DFT results

When Sr2(HF2)(PF6)F2 in P-1 is calculated with r2SCAN, the energy offset between the first and second valence bands is 0.02 eV.
When La3TiSe6 in Cmc21 is calculated with r²SCAN+rVV10, the occupied Se 4p band center relative to the valence band maximum is -3.09 eV.
When Na2PtO2 in Immm is calculated with r2SCAN, the O quadrupolar coupling magnitude is 6.44 MHz and the highest-frequency O NQR line is 1.82 MHz.
When Ag2BeSnTe4 in I-4 is calculated with r²SCAN+rVV10, the formation enthalpy is -0.21 eV per atom.
When the (01-12) surface of Cu3MgFe2O8 in R-3m (ending in half a plane of Fe over Cu2O4) is calculated with r2SCAN, the electron work function is 5.99 eV.
When KAgAu2F8 in I-4 is calculated with r2SCAN, the cell volume per atom is 15.1 Å³ per atom.
When SrCaMg2Ni in P4/mmm is calculated with r2SCAN, the formation enthalpy is -0.01 eV per atom.
We ran r²SCAN+rVV10 on C3H12Ga2N2Se7 in P21 and found that its stiffness coefficient c44 is 5.8 GPa, its stiffness coefficient c55 is 9.1 GPa, its stiffness coefficient c66 is 10.3 GPa, its stiffness coefficient c15 is 2.0 GPa, its stiffness coefficient c25 is -0.4 GPa and its stiffness coefficient c35 is -2.4 GPa.
We ran HISS on Y2In2S in R-3m and found that its calculated bandgap is 0.00 eV.
We ran r²SCAN with spin–orbit coupling on n-type carriers in As2Te2S in P-1 (remark: The undoped crystal's own electrons and holes change the coefficient by 10 μV/K or more up to 10¹⁸ per cm³ at 600 K and up to 10¹⁹ at 900 K, and the second set's often at heavier doping and lower temperature too. Those values hang on the gap, and on giving electrons and holes the same relaxation time. r2SCAN usually makes a gap too narrow. HSE06 gives these bands a gap of 0.74 eV) and found that its (S²σ/τ)_max at room temperature is 13 ×10¹⁰ W/(m K² s), its (S²σ/τ)_max at T = 600 K is 32 ×10¹⁰ W/(m K² s) and its (S²σ/τ)_max at T = 900 K is 46 ×10¹⁰ W/(m K² s).
We ran EAM (force field) on TaPt2Ni in I4/mmm (remark: doubtful: it relaxed to a cell whose proportions differ from the given one's by over 8%) and found that its cell volume per atom is 14.4 Å³ per atom.
We ran r2SCAN on Sr2ZnSbO6 in Fm-3m and found that its formation enthalpy is -2.16 eV per atom.